Computed values

[DFT-PBEsol] ordered Hf0.5Ti0.5O2 in C2: unit cell volume (12 atoms) = 151.2 Å³
[HSE06+D3] As2Te3 (diarsenic tritelluride) in Pnma: cell volume V (20 atoms) = 541.4 Å³
[PET-OMAD-S (machine-learned potential)] LaIrZn in P-6m2: unit cell volume = 64.19 Å³, number of atoms in the cell = 3
[DFT-PBEsol] FrK2CrO4 in I-42m: unit cell volume (16 atoms) = 317.5 Å³, volume per atom = 19.84 Å³
[PET-MAD-S 1.6 (machine-learned potential)] W3Mo5N8 in P-6m2: cell volume V (16 atoms) = 160.7 Å³
[SCAN+rVV10] Zn2CdO3 in Immm: cell volume (Z = 2) = 129.9 Å³
[DFT-PBEsol] Ti2FeIn in P-1: unit-cell volume (8 atoms) = 129.3 Å³
[DFT (LDA)] Hf3TiO8 in Pmm2: volume of the unit cell = 123.3 Å³, number of formula units Z = 1, volume per atom = 10.28 Å³
[DFT-PBE] Si2N2O in Cmc21: unit cell volume (20 atoms) = 243.5 Å³, volume per atom = 12.18 Å³
[DFT-PBE] cubic barium difluoride in Fm-3m: unit-cell volume = 251.4 Å³, number of atoms in the cell = 12
[DFT-PBE] SmCo4Ni5Ge4 in I4/mcm: cell volume = 740.9 Å³, number of atoms in the cell = 56
[r2SCAN+U] Sr39NdCu15HgO64 in P1: cell volume (Z = 1) = 1710 Å³, volume per atom = 14.25 Å³
[DFT-r2SCAN] RbPt2 in Cmmm: unit cell volume (12 atoms) = 290.8 Å³
[DFT-PBEsol] Mo3IrRhAl3 in P3m1: unit-cell volume (Z = 1) = 123.5 Å³
[PET-OMAD-S (machine-learned potential)] Ta3NbP4 in C2: cell volume V = 247.6 Å³, number of atoms in the cell = 16
[r2SCAN+rVV10] CuHgTeBr in Pmma: conventional cell volume = 456.5 Å³, number of formula units Z = 4
[DFT-r2SCAN] Li2CdZnP2 in P-4m2: volume of the unit cell = 102.7 Å³, number of formula units Z = 1
[CHGNet 0.3.0 (machine-learned potential)] Lu2O2Se (lutetium oxyselenide) in P-3m1: conventional cell volume = 82.28 Å³, number of atoms in the cell = 5
[DFT-r2SCAN] InVO4 (indium orthovanadate) in Cmcm: volume of the unit cell (24 atoms) = 326.6 Å³
[DFT-PBEsol] KCdSbBr3Cl3 in P1: volume of the conventional unit cell = 293.4 Å³, number of atoms in the cell = 9, volume per atom = 32.60 Å³
[r2SCAN+rVV10] cubic perovskite cesium calcium tribromide in Pm-3m: unit cell volume = 181.0 Å³, number of formula units Z = 1
[DFT-r2SCAN] Sc2MoN4 in P4/nmm: cell volume = 166.7 Å³, number of formula units Z = 2, volume per atom = 11.91 Å³
[DFT (LDA)] Ca2Mg2OF6 in Pmmn: cell volume V = 264.6 Å³, number of formula units Z = 2
[PBE+D3(BJ)] As2S3 (arsenious sulfide) in Pnma: unit-cell volume (Z = 4) = 415.4 Å³